DFT (r2SCAN) gives ordered ZrNbSn0.5Ge0.5 (space group Cmcm) a density of 7.748 g/cm³, a mean distance to the nearest neighbour of 2.836 Å, a lattice constant a of 5.606 Å, a lattice constant b of 15.23 Å, a lattice constant c of 5.618 Å and a mean distance from Sn to its 9 nearest neighbours of 2.881 Å.

r2SCAN+rVV10 predicts that Ga2SiTe5 (space group Pnnm) has a volume of 32.3 Å³ per atom.

DFT (r2SCAN) gives CaCu2F9 (space group P321) a mean Bader charge (Ca) of 1.72 e, a mean Bader charge (Cu) of 1.81 e and a mean Bader charge (F) of -0.59 e.

r2SCAN+rVV10 gives barium oxychloride (space group P63mc) a calculated band gap of 5.07 eV.

r2SCAN+rVV10 gives Cs2YNpSe4 (space group P2/m) a nearest neighbours (Y–Se) of 2.90 Å, a nearest neighbours (Np–Se) of 2.95 Å and a nearest neighbours (Cs–Se) of 3.56 Å.

hybrid DFT (HSE06) gives CsAcMo2O8 (space group P-3m1) a calculated least direct gap of 5.84 eV, a calculated band gap with spin-orbit coupling of 5.76 eV and a calculated least direct gap with spin-orbit coupling of 5.76 eV.

r2SCAN+rVV10 predicts that R-3m KYS2(10-14) on I-42d ZnSnSb2(110) has a work of separation of 0.42 J/m², a shortest distance across of 2.55 Å and an interface dipole of -0.99 eV.

r2SCAN with spin–orbit coupling gives V6FeGa (space group Amm2) a magnetic anisotropy constant of 0.054 MJ/m³ and a magnetic anisotropy energy of 0.0059 meV per magnetic atom.

EAM (force field) gives Ag3Al5 (space group P-6m2) a shear modulus (Hill average) of 29.15 GPa, a Young's modulus (Hill average) of 79.78 GPa, an elastic constant C11 of 158.0 GPa, an elastic constant C12 of 88.84 GPa, an elastic constant C13 of 65.39 GPa and an elastic constant C33 of 156.4 GPa.

r2SCAN with HSE06 band edges gives interstitial Lu in Lu2SiO5 (space group P21/c) a zero phonon line (hole capture at charge +2) of 4.07 eV, a relaxation energy (hole capture at charge +2) of 1.30 eV, a mean phonon energy (hole capture at charge +2) of 51 meV, a classical barrier to nonradiative capture (hole capture at charge +2) of 1.48 eV, an emission peak if radiative (hole capture at charge +2) of 2.77 eV and an emission width at 300 K (hole capture at charge +2) of 0.70 eV.

DFT (r2SCAN) gives Er2Ru3Si5 (space group Ibam) a resistivity times mean free path along worst axis of 140 ×10⁻¹⁶ Ω m².

DFT (r2SCAN) predicts that indium oxyfluoride (space group Fddd) has a shear modulus of 64 GPa and a Young's modulus of 170 GPa.

r2SCAN+rVV10 gives KAuBrCl2 (space group C2/m) a formation energy of -1.12 eV per atom.

DFT (r2SCAN) predicts that BaRh2InGa (space group P4/nmm) has a states at the Fermi level per eV per atom of its element (Ba 5d) of 0.33, a states at the Fermi level per eV per atom of its element (Rh 4d) of 0.45, a states at the Fermi level per eV per atom of its element (In 5s) of 0.10, a states at the Fermi level per eV per atom of its element (In 5p) of 0.32, a states at the Fermi level per eV per atom of its element (Ga 4s) of 0.056 and a states at the Fermi level per eV per atom of its element (Ga 4p) of 0.46.

PET-MAD-S 1.6+D3(BJ) (machine-learned potential) gives Ag2CdGeS4 (space group I-42m) (keeping the Ag2CdSnS4 lattice) a lowest optical phonon at the zone centre (negative if imaginary) of 41.42 cm⁻¹.

HISS predicts that Si2CN4 (space group Aea2) (+2.4% uniaxial strain parallel to [100]) (remark: without LO-TO splitting) has a highest zone-center phonon of 2393 cm⁻¹.

DFT (r2SCAN) gives HfIrPdGa (space group F-43m) an interband ε2 (3 eV) of 12 and an interband ε2 (5 eV) of 14.

r2SCAN+U shifted to the HSE06 gap predicts that In2Nb6VCl18 (space group R-3) has a refractive index at long wavelengths of 2.71, an electronic permittivity of 7.35, a refractive index at 589 nm of 2.20, a birefringence at long wavelengths of 0.077, a birefringence at 589 nm of 0.052 and an onset of direct absorption at 1 per μm of 1.24 eV.

DFT (r2SCAN) predicts that MgW2Rh9 (space group P4/mmm) has a nearest neighbours (W–Rh) of 2.61 Å, a nearest neighbours (Rh–Rh) of 2.68 Å and a nearest neighbours (Mg–Rh) of 2.72 Å.

r2SCAN with HSE06 band edges gives a S substitutional on O in yttrium pentaphosphate (space group C2/c) (Wyck. 8f, x/a = 0.08, y/b = 0.07, z/c = 0.09) (remark: further charges may be stable) a zero phonon line (electron capture at charge +1) of 5.77 eV, a relaxation energy (electron capture at charge +1) of 1.43 eV, a mean phonon energy (electron capture at charge +1) of 74 meV, a lower bound on the Huang Rhys factor (electron capture at charge +1) of 19.4, a classical barrier to nonradiative capture (electron capture at charge +1) of 3.29 eV and an emission peak if radiative (electron capture at charge +1) of 4.34 eV.

DFT (r2SCAN) gives the (001) surface of lithium zinc fluorosulfate (space group Pnma) (terminated by 2 O, with Zn beneath, from the bulk band edges) a surface electron affinity of 2.36 eV.

DFT (r2SCAN) gives α-zinc diphosphide (space group P43212) a formation energy of -0.33 eV per atom. Experiment gives it a formation enthalpy of -0.3513 eV/atom (tetragonal, 298 K).

HISS gives the (100) surface of VW2GeSi5 (space group Fmm2) (9.0 Å thick film) a calculated band gap of 0.00 eV.

r2SCAN+rVV10 predicts that Pt2BiTe (space group P-3m1) has a states at the Fermi level per eV per atom of its element (Pt 5d) of 0.32, a states at the Fermi level per eV per atom of its element (Bi 6s) of 0.036, a states at the Fermi level per eV per atom of its element (Bi 6p) of 0.28, a states at the Fermi level per eV per atom of its element (Te 5s) of 0.015 and a states at the Fermi level per eV per atom of its element (Te 5p) of 0.70.

r2SCAN+D3(BJ) gives Na3TaSe3S (space group Cm) a volume of 30.2 Å³ per atom.

DFT (r2SCAN) gives Au2GaSb (space group R3m) a width of hyperbolic range of 0.00 eV and a mean interband ε2 from 800 to 2500 nm of 49.

r2SCAN+U+rVV10 shifted to the HSE06 gap gives Rb2MnBr4 (space group P21/m) a refractive index at long wavelengths of 1.70, an electronic permittivity of 2.90, a refractive index at 589 nm of 1.73, a birefringence at long wavelengths of 0.015, a birefringence at 589 nm of 0.016 and a Abbe number of 33.

r2SCAN with HSE06 band edges predicts that a C substitutional on P in Sr3Ga2P4 (space group C2/c) (Wyck. 8f, x/a = 0.16, y/b = 0.08, z/c = 0.58) has an emission width at 300 K (electron capture at charge 0) of 0.34 eV.

DFT (r2SCAN) gives Sc4RhPt2 (space group R-3m) a states at Fermi level with spin-orbit coupling of 0.37 per eV per atom and a cohesive energy with spin-orbit coupling of 5.65 eV/atom.

r2SCAN+rVV10 gives SnSbAs (space group Imm2) a reflectance (450 nm) of 73 %, a reflectance (550 nm) of 72 %, a reflectance (633 nm) of 73 % and a reflectance (650 nm) of 73 %.

DFT (PBEsol) predicts that CuSi2P3 (space group Imm2) (under an applied pressure of 6 GPa) (remark: without LO-TO splitting) has a highest zone-center phonon of 551 cm⁻¹.

DFT (r2SCAN) gives cubic perovskite SrTaO3 (under biaxial strain of +1.5% in the (110) plane) a density of 7.901 g/cm³, a mean distance to the nearest neighbour of 2.181 Å, a shortest distance from Ta to its first shell of neighbours of 2.017 Å, a longest distance from Ta to its first shell of neighbours of 2.046 Å and a strain normal to the (110) plane of -1.447 %.